{"compound": "CuCaGe₂O₆", "space_group": "C2/c", "method": "DFT (r2SCAN)", "electron effective mass for density of states calculations [mₑ]": 4.8, "effective density of states in the conduction band at 300 K [cm⁻³]": 2.6e+20, "energy separation to the next conduction band of the same spin [eV]": 0.00, "energy distance to the bottom of the conduction band of opposite spin [eV]": 1.80, "effective mass of holes [mₑ]": 6.4, "density of states effective mass of holes [mₑ]": 4.1}
{"compound": "Lu₂KF₇", "space_group": "Cmmm", "method": "DFT (r2SCAN)", "electron effective mass for density of states calculations [mₑ]": 0.58, "effective density of states in the conduction band at 300 K [cm⁻³]": 1.1e+19, "ΔE to next CB [eV]": 1.87, "effective mass of holes [mₑ]": 6.6, "density of states effective mass of holes [mₑ]": 15, "NV (300 K) [cm⁻³]": 1.5e+21}
{"compound": "UTlLiSe₃", "space_group": "Cmcm", "method": "r²SCAN+rVV10", "electron effective mass for density of states calculations [mₑ]": 5.0, "effective density of states in the conduction band at 300 K [cm⁻³]": 2.8e+20, "energy separation to the next conduction band of the same spin [eV]": 0.00, "effective mass of holes [mₑ]": 4.5, "density of states effective mass of holes [mₑ]": 3.7, "NV (300 K) [cm⁻³]": 1.8e+20}
{"compound": "barium orthotellurate", "space_group": "R3̄", "method": "DFT (r2SCAN)", "electron effective mass for density of states calculations [mₑ]": 0.63, "effective density of states in the conduction band at 300 K [cm⁻³]": 1.3e+19, "ΔE to next CB [eV]": 0.72, "effective mass of holes [mₑ]": 5.9, "density of states effective mass of holes [mₑ]": 11, "NV (300 K) [cm⁻³]": 9.7e+20}